First-principles data

Within HSE06 with spin-orbit coupling where it matters, averaged at 300 K, over all directions, Al2GeTe (I-42d) is found to have a mean hole mass in HSE06 of 0.44 mₑ. Within HSE06 with spin-orbit coupling where it matters, averaged at 300 K, over all directions, scheelite-type barium tungstate (carriers: holes) is found to have a mean hole mass in HSE06 of 5.62 mₑ. Within HSE06 with spin-orbit coupling where it matters, averaged at 300 K, over all directions, Cu3VSe4 (P-43m) is found to have a mean hole mass in HSE06 of 0.70 mₑ.